crystal & symmetry & functional & result \\
\hline
Cu$_6$Ge & R$\bar{3}$m, no. 166 & GFN1-xTB (tight binding) & volume of the unit cell (hexagonal axes, 21 atoms) 305.9 Å³; volume per atom 14.57 Å³ \\
As$_3$Ba$_3$Y & P2$_1$/c, no. 14 & r2SCAN+rVV10 & volume of the unit cell 1034 Å³; number of atoms in the cell 28 \\
Fe$_{13}$Ni$_3$ & Amm2, no. 38 & r2SCAN & volume of the unit cell (Z = 2) 371.5 Å³ \\
CdCrO$_4$ & I4$_1$/amd, no. 141 & MACE-MPA-0 (machine-learned potential) & volume of the unit cell (24 atoms) 333.0 Å³ \\